Simulation summary

According to r2SCAN+rVV10, cubic CaO(100) on top of orthorhombic perovskite NaMgF₃(101) has a work of separation of 0.710 J/m², a shortest distance across of 2.16 Å and an interface dipole of -1.06 eV. At the r2SCAN+rVV10 level, cubic CaO(100) on top of tetragonal AgAlS₂(101) shows a work of separation of 0.891 J/m², a shortest distance across of 1.77 Å and an interface dipole of -2.43 eV. According to r2SCAN+rVV10, tetragonal AgInS₂(101) on top of tetragonal CuInSe₂(101) has a work of separation of 1.23 J/m², a shortest distance across of 2.28 Å and an interface dipole of 0.237 eV. At the r2SCAN+rVV10 level, R-3m CdCN2(01-12) on Fm-3m MgSe(100) shows a work of separation of 0.655 J/m², a shortest distance across of 2.13 Å and an interface dipole of -0.773 eV. At the r2SCAN+rVV10 level, orthorhombic NiSi(011) on top of cubic YP(100) shows a work of separation of 1.81 J/m², a shortest distance across of 2.26 Å and a contact potential of 0.80 eV. According to r2SCAN+rVV10, I41/amd Mo2N(001) on Cmcm ZrGe2(010) has a work of separation of 2.95 J/m², a shortest distance across of 2.41 Å and a contact potential of -0.03 eV. At the r2SCAN+rVV10 level, monoclinic InGa₃N₄(010) [wurtzite (11-20)] on top of orthorhombic Na₃AgO₂(001) shows a work of separation of 1.51 J/m², a shortest distance across of 1.93 Å and an interface dipole of 3.36 eV. At the r2SCAN+rVV10 level, tetragonal CuAl₂(110) on top of rhombohedral BaGeF₆(112̄0) (remark: this method failed a lab check: work of separation) shows a work of separation of 0.40 J/m². At the r2SCAN+rVV10 level, trigonal Ta₂C(0001) on top of cubic Co₂MnSi(111) shows a work of separation of 4.99 J/m², a shortest distance across of 2.30 Å and a contact potential of 1.17 eV. At the r2SCAN+rVV10 level, Cu(111)/TaN-ended TaN(112̄1) (ε-TaN structure) shows a work of separation of 2.62 J/m², a work of adhesion (at most twice the metal's surface energy) of 2.62 J/m², a contact angle of 66 degrees and a spacing of 1.99 Å. According to r2SCAN+rVV10, cubic HfN(100) on top of β′-NbRu(101) has a work of separation of 2.99 J/m², a shortest distance across of 2.25 Å and a contact potential of -2.33 eV. At the r2SCAN+rVV10 level, rhombohedral MgPSe₃(0001) on top of orthorhombic BaPdS₂(110) shows a work of separation of 0.30 J/m², a shortest distance across of 3.42 Å and an interface dipole of 0.38 eV. At the r2SCAN+rVV10 level, tetragonal FeNi(001) on top of cubic ZrMo₂(100) shows a work of separation of 4.45 J/m², a shortest distance across of 2.46 Å and a contact potential of 1.08 eV. According to r2SCAN+rVV10, P42/n Zr3Si(100) on P63/mmc Dy(10-10) has a work of separation of 2.77 J/m², a shortest distance across of 2.83 Å and a contact potential of 0.32 eV. According to r2SCAN+rVV10, orthorhombic SnS(100) on top of orthorhombic ScAlN₂(100) [wurtzite (11-20)] has a work of separation of 1.23 J/m², a shortest distance across of 2.21 Å and an interface dipole of 1.95 eV. According to r2SCAN+rVV10, C15 ScNi₂(111) on top of tetragonal TaO₂(100) has a work of separation of 2.78 J/m², a shortest distance across of 2.02 Å and a contact potential of -0.78 eV. According to r2SCAN+rVV10, rhombohedral CaGa₂As₂(101̄4) on top of monoclinic Y₂SiO₅(111̄) has a work of separation of 1.23 J/m², a shortest distance across of 1.97 Å and an interface dipole of 1.61 eV. At the r2SCAN+rVV10 level, Fm-3m CaO(100) on P-4m2 Ga2AsP(001) [zincblende (100)] shows a work of separation of 0.907 J/m², a shortest distance across of 1.94 Å and an interface dipole of -2.78 eV. According to r2SCAN+rVV10, K(110)/Ta-ended TaB₂(0001) (aluminium diboride type) has a work of separation of 1.19 J/m², a work of adhesion (at most twice the metal's surface energy) of 0.26 J/m², a contact angle of 0 degrees and a spacing of 3.19 Å. According to r2SCAN+rVV10, antifluorite K₂S(110) on top of tetragonal AlInAs₂(100) [zincblende (110)] has a work of separation of 0.75 J/m², a shortest distance across of 2.29 Å and an interface dipole of -2.79 eV. At the r2SCAN+rVV10 level, Pm-3m Ca3PN(110) on F-43m BP(110) shows a work of separation of 1.13 J/m² and a shortest distance across of 2.98 Å. At the r2SCAN+rVV10 level, fcc Cu(100) on top of cubic MgSe₂(100) (remark: this method failed a lab check: work of separation) shows a work of separation of 1.50 J/m². According to r2SCAN+rVV10, tetragonal Sr₃Ti₂O₇(001) on top of chalcopyrite MgGeP₂(001) has a work of separation of 1.13 J/m², a shortest distance across of 1.73 Å and an interface dipole of -3.38 eV. According to r2SCAN+rVV10, tetragonal Sn(110) on top of tetragonal Ba₂SnO₄(001) (remark: this method failed a lab check: work of separation) has a work of separation of 0.650 J/m². According to r2SCAN+rVV10, cubic MgPd(110) on top of cubic MgAu(111), fit 3 has a work of separation of 2.11 J/m², a shortest distance across of 2.60 Å and a contact potential of -0.281 eV. At the r2SCAN+rVV10 level, R3m NiS(11-20) on Im-3m Ra(100) shows a work of separation of 2.85 J/m² and a shortest distance across of 2.95 Å. According to r2SCAN+rVV10, tetragonal Sr₂ZnN₂(110) on top of tetragonal CuGaSe₂(101) has a work of separation of 1.46 J/m², a shortest distance across of 1.95 Å and an interface dipole of -2.19 eV. At the r2SCAN+rVV10 level, In(101)/Sr-ended SrZrO₃(010) (orthorhombic perovskite type) (remark: this method failed a lab check: a work of adhesion's change between two substrates) shows a work of separation of 0.730 J/m², a work of adhesion (at most twice the metal's surface energy) of 0.727 J/m² and a contact angle of 66.0 degrees. At the r2SCAN+rVV10 level, rock-salt InTe(100) on top of rhombohedral SrZrN₂(101̄4) (remark: this method failed a lab check: work of separation) shows a work of separation of 0.74 J/m². At the r2SCAN+rVV10 level, F-43m AlSb(110) on R-3m KPrO2(10-14) shows a work of separation of 0.71 J/m², a shortest distance across of 1.74 Å and an interface dipole of 2.04 eV. According to r2SCAN+rVV10, antiperovskite K₃OI(100) on top of cubic Si(110), fit 3 has a work of separation of 1.99 J/m², a shortest distance across of 1.67 Å and an interface dipole of -4.72 eV. According to r2SCAN+rVV10, P21/c La2SiO5(010) on Fdd2 PtF4(010) has a work of separation of 1.08 J/m², a shortest distance across of 1.95 Å and an interface dipole of -4.12 eV.